Computed values

r2SCAN+U predicts that CsK2Mn3(P2O7)2Cl in #13 has a bulk over shear modulus of 1.58, a longitudinal sound speed of 4.94 km/s, a transverse sound speed of 2.90 km/s, a mean sound speed of 3.21 km/s, a Debye temperature of 385 K and a minimum lattice thermal conductivity of 0.97 W/(m K).
DFT (r2SCAN) predicts that Au5In in #12 (remark: metallic, and in good metals electrons carry most of the heat) has a bulk over shear modulus of 8.62, a longitudinal sound speed of 3.06 km/s, a transverse sound speed of 0.97 km/s, a mean sound speed of 1.10 km/s, a Debye temperature of 125 K and a minimum lattice thermal conductivity of 0.40 W/(m K).
DFT (r2SCAN) gives YMgZn3 in #63 (remark: metallic, and in good metals electrons carry most of the heat) a bulk over shear modulus of 2.08, a longitudinal sound speed of 4.48 km/s, a transverse sound speed of 2.43 km/s, a mean sound speed of 2.71 km/s, a Debye temperature of 300 K and a minimum lattice thermal conductivity of 0.72 W/(m K).
DFT (r2SCAN) predicts that SrCu4F12 in #204 (remark: metallic, and in good metals electrons carry most of the heat) has a bulk over shear modulus of 0.99, a longitudinal sound speed of 4.89 km/s, a transverse sound speed of 3.21 km/s, a mean sound speed of 3.52 km/s, a Debye temperature of 444 K and a minimum lattice thermal conductivity of 1.1 W/(m K).
DFT (r2SCAN) gives NiAs-type BeTe in P63/mmc (remark: metallic, and in good metals electrons carry most of the heat) a bulk over shear modulus of 4.73, a longitudinal sound speed of 3.90 km/s, a transverse sound speed of 1.58 km/s, a mean sound speed of 1.79 km/s, a Debye temperature of 199 K and a minimum lattice thermal conductivity of 0.54 W/(m K).
DFT (r2SCAN) predicts that Sc2CoAl3 in #194 (remark: metallic, and in good metals electrons carry most of the heat) has a bulk over shear modulus of 1.24, a longitudinal sound speed of 7.64 km/s, a transverse sound speed of 4.76 km/s, a mean sound speed of 5.25 km/s, a Debye temperature of 614 K and a minimum lattice thermal conductivity of 1.5 W/(m K).
DFT (r2SCAN) predicts that Nb5VRh2 in P-4m2 (remark: metallic, and in good metals electrons carry most of the heat) has a bulk over shear modulus of 2.26, a longitudinal sound speed of 6.06 km/s, a transverse sound speed of 3.19 km/s, a mean sound speed of 3.57 km/s, a Debye temperature of 418 K and a minimum lattice thermal conductivity of 1.1 W/(m K).
DFT (r2SCAN) gives W5Ge3 in #140 (remark: metallic, and in good metals electrons carry most of the heat) a bulk over shear modulus of 2.64, a longitudinal sound speed of 4.96 km/s, a transverse sound speed of 2.49 km/s, a mean sound speed of 2.79 km/s, a Debye temperature of 336 K and a minimum lattice thermal conductivity of 0.91 W/(m K).
r2SCAN+rVV10 gives Sr12As5N2 in C2/m (remark: metallic, and in good metals electrons carry most of the heat) a bulk over shear modulus of 2.19, a longitudinal sound speed of 3.90 km/s, a transverse sound speed of 2.08 km/s, a mean sound speed of 2.32 km/s, a Debye temperature of 216 K and a minimum lattice thermal conductivity of 0.44 W/(m K).
DFT (r2SCAN) predicts that Sm10Au3As8O10 in #87 (remark: metallic, and in good metals electrons carry most of the heat) has a bulk over shear modulus of 2.49, a longitudinal sound speed of 4.24 km/s, a transverse sound speed of 2.17 km/s, a mean sound speed of 2.43 km/s, a Debye temperature of 270 K and a minimum lattice thermal conductivity of 0.66 W/(m K).
DFT (r2SCAN) gives CsB3O5 in #19 a bulk over shear modulus of 2.34, a longitudinal sound speed of 3.77 km/s, a transverse sound speed of 1.96 km/s, a mean sound speed of 2.20 km/s, a Debye temperature of 274 K and a minimum lattice thermal conductivity of 0.75 W/(m K).
r2SCAN+rVV10 gives BaCdSbF in P4/nmm a bulk over shear modulus of 1.93, a longitudinal sound speed of 3.48 km/s, a transverse sound speed of 1.93 km/s, a mean sound speed of 2.15 km/s, a Debye temperature of 217 K and a minimum lattice thermal conductivity of 0.47 W/(m K).
DFT (r2SCAN) gives NaSr3SbO6 in R-3c a bulk over shear modulus of 1.72, a longitudinal sound speed of 5.79 km/s, a transverse sound speed of 3.31 km/s, a mean sound speed of 3.68 km/s, a Debye temperature of 449 K and a minimum lattice thermal conductivity of 1.2 W/(m K).
DFT (r2SCAN) gives Ta2Co2AlSb in #122 a bulk over shear modulus of 1.75, a longitudinal sound speed of 5.53 km/s, a transverse sound speed of 3.15 km/s, a mean sound speed of 3.50 km/s, a Debye temperature of 410 K and a minimum lattice thermal conductivity of 1.0 W/(m K).
DFT (r2SCAN) predicts that Sc2MnAl in #123 (remark: metallic, and in good metals electrons carry most of the heat) has a bulk over shear modulus of 1.56, a longitudinal sound speed of 6.05 km/s, a transverse sound speed of 3.56 km/s, a mean sound speed of 3.94 km/s, a Debye temperature of 437 K and a minimum lattice thermal conductivity of 1.0 W/(m K).
DFT (r2SCAN) predicts that La4MnOSe6 in #186 has a bulk over shear modulus of 2.32, a longitudinal sound speed of 4.15 km/s, a transverse sound speed of 2.17 km/s, a mean sound speed of 2.43 km/s, a Debye temperature of 248 K and a minimum lattice thermal conductivity of 0.56 W/(m K).